rhombohedral manganese dioxide (R-3m, no. 166) / r²SCAN+U+rVV10 / energy above the convex hull: 73 meV/atom / volumetric mass density: 4.60 g/cm3 [experimental value: MnO2 (phase not stated): density 5.08 g/cm³]
monoclinic CAsOF7 (Cm, no. 8) / rev-vdW-DF2 / volumetric mass density: 2.79 g/cm3 / decomposition energy (negative if stable): 26 meV/atom
La3PtSi3 (Imm2) / DFT (r2SCAN) / C11: 122 GPa / C12: 52.0 GPa / C13: 53.3 GPa / C22: 119 GPa / C23: 46.3 GPa / C33: 133 GPa
trigonal ZrPt2S2Te4 (P3m1, no. 156), (0001)-plane biaxial strain: +0.75% / r²SCAN+rVV10 / minimum optical phonon frequency ω_min at the Γ point (imaginary modes negative): 24.78 cm^-1